Crystal & Symmetry & Theory & Unit cell volume [Å³] & Number of formula units Z \\
\hline
SnSi3 & #156 & DFT (PBEsol) & 93.13 & 1 \\